{"formula": "TaSbV₂O₁₀", "sg": "P4, No. 75", "case": "(001) in-plane biaxial strain of +1.6%", "xc": "PET-OMat-S+D3(BJ) (machine-learned potential)", "strain-induced change in total energy [meV/atom]": 2.605, "average in-plane normal stress (+ tensile, − compressive) [GPa]": 2.173}
{"formula": "TiClF₃", "sg": "I4mm, No. 107", "xc": "HSE06 hybrid DFT", "theoretical minimum direct energy gap [eV]": 2.90}
{"formula": "TlC₂N₃", "sg": "Cmcm, No. 63", "xc": "HSE06 hybrid DFT", "theoretical minimum direct energy gap [eV]": 4.22}
{"formula": "Al₃PtCoNi", "sg": "P4mm, No. 99", "xc": "DFT (PBE)", "atomic volume [Å3/atom]": 12.8}
{"formula": "ordered ZnGa₀.₅Al₀.₅Te₂", "sg": "Ama2, No. 40", "xc": "HSE06 hybrid DFT", "theoretical minimum direct energy gap [eV]": 2.43}
{"formula": "ZrCdF₆", "sg": "R3̄, No. 148", "xc": "r²SCAN+U", "ρ_calc [g/cm³]": 3.79, "E_hull (compound itself excluded from the hull) [meV/atom]": 28}
{"formula": "omeiite (OsAs₂)", "observed": "density = 11.191 g/cm³ (loellingite)", "xc": "r2SCAN meta-GGA", "ρ_calc [g/cm³]": 11.04, "E_hull (compound itself excluded from the hull) [meV/atom]": -184, "E_coh [eV/atom]": 4.90}
{"formula": "HfTiSe2Te2", "sg": "Pm", "case": "sheet, 1 layer", "xc": "rev-vdW-DF2", "remark": "doubtful", "WF [eV]": 5.10}
{"formula": "rock salt RbCl", "sg": "Fm3̄m, No. 225", "observed": "band gap = 8.2 eV (rocksalt, 80 K, direct, Γ15(3/2)-Γ1 interband threshold, optical absorption)", "xc": "PBE+D3", "theoretical electronic band gap [eV]": 4.74}
{"formula": "ReMn3", "sg": "Pm-3n", "xc": "DFT (PBE)", "atomic volume [Å3/atom]": 12.5}
{"formula": "BaPtO3", "sg": "P63mc", "xc": "HSE06 hybrid DFT", "theoretical electronic band gap [eV]": 3.73}
{"formula": "SnPtPdTm", "sg": "F4̄3m, No. 216", "xc": "DFT (PBE)", "atomic volume [Å3/atom]": 19.2}
{"formula": "Ru₃ZrC", "sg": "Pm3̄m, No. 221", "xc": "r²SCAN, from the optical spectrum", "ħω_p (Drude) [eV]": 4.19}
{"formula": "Lu₂CCl₂", "sg": "R3̄m, No. 166", "xc": "G₀W₀@r²SCAN", "lowest direct r2SCAN+G0W0 bandgap [eV]": 2.06, "Eg,dir − Eg (G0W0 on r2SCAN) [eV]": 0.11}
{"formula": "RuZrO₄", "sg": "Cmmm, No. 65", "case": "bismuth substituting for ruthenium, on 1 of 4 sublattice sites", "xc": "r2SCAN meta-GGA", "remark": "doubtful: it includes the strain energy of another functional's geometry", "ΔE_sub [eV]": 0.49}
{"formula": "TiAl3-type Ga₃Nb", "xc": "phonons alone in r²SCAN, at 300 K", "mean free path of conduction electrons at room temperature with the r2SCAN meta-GGA [nm]": 29.1}